Nb3FeN (space group Cmcm); r²SCAN; atomic volume: 14.0 Å³ per atom
LiPmSe2 (space group R-3m); r2SCAN shifted to the HSE06 gap; real part of the refractive index at 589 nm with the electric field perpendicular to c: 2.73; refractive index along the c axis at 589 nm: 2.59
Mg3InGa3 (space group C2/m); r²SCAN; DOS at EF: 0.37 per eV per atom
VPt9In2 (space group P4/mmm); r²SCAN; N(EF) with SOC: 0.62 per eV per atom